First-principles data

MgO [Fm-3m] was studied in DFT (PBEsol), where its unit cell volume equals 74.81 Å³ and its number of formula units Z equals 4.

Mg4Nb2O9 [P-3c1] was studied in r2SCAN meta-GGA, where its unit cell volume (30 atoms) equals 322.8 Å³.

PtS2 [P-3m1] was studied in PBE+D3(BJ), where its unit cell volume (Z = 1) equals 51.65 Å³.

Nb2S5 [Pmmn] was studied in r2SCAN+rVV10, where its unit cell volume (Z = 2) equals 387.7 Å³.

Within r2SCAN meta-GGA, TiMoP2 [Imm2] is found to have a unit cell volume (8 atoms) of 117.8 Å³ and a volume per atom of 14.73 Å³.

Within DFT-LDA, Ge6SSe3Te2 [Pmm2] is found to have a unit cell volume of 271.2 Å³, a number of atoms in the cell of 12 and a volume per atom of 22.60 Å³.

Sb2Te3 [C2/m] was studied in PET-OMat-S+D3(BJ) (machine-learned potential) (remark: doubtful), where its unit cell volume (10 atoms) equals 319.7 Å³.

Within DFT-LDA, VMoSi2Ge2 [Aem2] is found to have a unit cell volume of 323.0 Å³ and a number of atoms in the cell of 24.